Calculated properties

compound  space group  method  result
GaAl3S4  I-42m, #121  PBEsol  unit cell volume 314.5 Å³; number of atoms in the cell 16; volume per atom 19.65 Å³
Mg2NH  R-3m  PBEsol  unit cell volume (hexagonal axes, 12 atoms) 155.5 Å³